First-principles data

compound & space group & functional & formation energy [eV/atom] \\
\hline
Al₃Si & Cmmm & r2SCAN meta-GGA & 0.06 \\